| crystal | space group | system | experiment | theory | result |
|---|---|---|---|---|---|
| rock-salt LuS | Fm-3m | +1.5% biaxial strain in the (001) plane | - | PBEsol | density 8.956 g/cm³; mean distance to the nearest neighbour 2.646 Å; shortest distance from Lu to its first shell of neighbours 2.646 Å; longest distance from Lu to its first shell of neighbours 2.693 Å; strain normal to the (001) plane -0.296 % |
| Ca₃PbSe | Pm-3m | - | - | r²SCAN+rVV10 | density 4.18 g/cm³; cohesive energy 3.59 eV/atom |
| CsSbBr6 | F-43m | - | - | r²SCAN+rVV10 | density 4.01 g/cm³; energy above competing phases 33 meV/atom; cohesive energy 2.46 eV/atom |
| Al₈CuPt₃ | P4/mmm | - | - | r2SCAN | density 7.11 g/cm³; energy above competing phases 3 meV/atom; cohesive energy 4.91 eV/atom; states at Fermi level 0.36 per eV per atom |
| MgNi₂ | Fd-3m | - | - | r2SCAN | density 6.14 g/cm³; energy above competing phases -62 meV/atom; cohesive energy 3.83 eV/atom; states at Fermi level 0.80 per eV per atom |
| AlHo₂LuS₆ | R3 | - | - | r²SCAN+rVV10 | density 5.39 g/cm³; energy above competing phases 85 meV/atom |
| EuNbO₃ | Pm-3m | - | - | r2SCAN | density 7.42 g/cm³; energy above competing phases 35 meV/atom; cohesive energy 6.47 eV/atom; states at Fermi level 0.28 per eV per atom |
| Co₃SiW₂ | P6₃/mmc | - | - | PBE | density 13.08 g/cm³; energy above competing phases -48 meV/atom; cohesive energy 6.36 eV/atom; states at Fermi level 1.20 per eV per atom |
| B₂GdRe₃ | P6/mmm | - | - | r2SCAN | density 14.70 g/cm³; cohesive energy 6.68 eV/atom; states at Fermi level 0.65 per eV per atom |
| TaNbSe | P4/nmm | - | - | r²SCAN+rVV10 | density 10.38 g/cm³; energy above competing phases -13 meV/atom; cohesive energy 6.56 eV/atom; states at Fermi level 0.57 per eV per atom |
| Cu₄Ni₃O₇ | P1 | - | - | r2SCAN | density 6.75 g/cm³; energy above competing phases 42 meV/atom; cohesive energy 4.43 eV/atom |
| BiIrSe | Pmn2₁ | - | BiIrSe (pyrite type, P213): density 12.82 g/cm³ (298 K, ordered, X-ray density) | r2SCAN | density 11.98 g/cm³; energy above competing phases 29 meV/atom; cohesive energy 4.27 eV/atom |
| B2 RhZr | - | - | - | r2SCAN | density 9.13 g/cm³; energy above competing phases 77 meV/atom; cohesive energy 6.36 eV/atom; states at Fermi level 0.93 per eV per atom |
| thiospinel Cr₂MgS₄ | - | - | - | r²SCAN+rVV10 | density 3.26 g/cm³; energy above competing phases -11 meV/atom; cohesive energy 4.34 eV/atom |
| Be₅Fe₃Ir₄V₄ | P-43m | - | - | r2SCAN | density 10.83 g/cm³; cohesive energy 5.40 eV/atom; states at Fermi level 0.11 per eV per atom |
| Ga₄O₁₂P₂Zn | I-4 | - | - | r2SCAN | density 3.87 g/cm³; cohesive energy 4.96 eV/atom |
| Li2Mn5F12 | C2/m | - | - | PBE | density 3.38 g/cm³; energy above competing phases 64 meV/atom; cohesive energy 4.33 eV/atom |
| Ca₃CuN₄Zr₂ | R3m | - | - | r²SCAN+rVV10 | density 4.70 g/cm³; cohesive energy 5.56 eV/atom; states at Fermi level 0.226 per eV per atom |
| BCsCuF₆ | Cmcm | - | - | r2SCAN | density 3.60 g/cm³; energy above competing phases 48 meV/atom; cohesive energy 4.52 eV/atom |
| BaCd₂Zn₂ | I4/mmm | - | - | r2SCAN | density 6.56 g/cm³; energy above competing phases 49 meV/atom; cohesive energy 1.67 eV/atom; states at Fermi level 0.68 per eV per atom |
| Br₄Cl₂Cs₃Sc | C2/c | - | - | PBE | density 2.95 g/cm³; energy above competing phases 13 meV/atom; cohesive energy 3.39 eV/atom |
| Al₄EuRe₂ | I4/mmm | - | - | r2SCAN | density 8.99 g/cm³; energy above competing phases 51 meV/atom; cohesive energy 4.86 eV/atom; states at Fermi level 0.39 per eV per atom |
| FeGaSe₄Tl₂ | Cm | - | - | r²SCAN+rVV10 | density 6.49 g/cm³; cohesive energy 3.44 eV/atom |
| Fe₄O₁₁Sr₄ | P4/mmm | - | - | r²SCAN+U | density 5.34 g/cm³; energy above competing phases 17 meV/atom |